K3NO4 in Pnma by DFT-r2SCAN (remark: without LO-TO splitting) -> top zone-centre optical mode 962 1/cm
ZnTiZrN in Cmcm by DFT-r2SCAN -> mean imaginary dielectric constant ε₂ due to interband transitions at wavelengths of 800 to 2500 nm 31
Au2AgPdCa4 in R-3m by DFT-r2SCAN -> σ_abs/V for a small spherical nanoparticle in water at λ = 400–700 nm 37 μm²/μm³, σ_abs/V for a small spherical nanoparticle in water at λ = 700–1350 nm 7.9 μm²/μm³
GaIn2F5 in I4mm by r²SCAN+rVV10 -> mn* parallel to the (001) plane 0.46 m_0, electron mass parallel to the c-axis 1.6 m_0
ordered Al0.625Ga0.375P0.5As0.5 in P1 by DFT-HSE06 -> average volume per atom 17.4 Å3/atom
AlAgIrLa2 in P21/m by DFT-r2SCAN -> average Bader volume of La 24.3 Å³, average Bader volume of Ir 29.6 Å³, average Bader volume of Ag 31.9 Å³, average Bader volume of Al 14.1 Å³
Au3Sr in Pnma by DFT-r2SCAN -> orbital-resolved DOS at EF for Sr 4d (eV⁻¹ per Sr atom) 0.29, orbital-resolved DOS at EF for Au 5d (eV⁻¹ per Au atom) 0.059
CaSnH12P6O12 in R-3 by r²SCAN+rVV10 shifted to the HSE06 gap -> direct absorption edge (α = 1 μm⁻¹) 6.28 eV, calculated blueshift of the absorption onset from the bandgap 0.17 eV, direct absorption edge (α = 10 μm⁻¹) 6.51 eV, α_dir(589 nm) 0.00 per μm, ideal solar cell efficiency for a 0.5 μm thick absorber with direct absorption only 0.0 %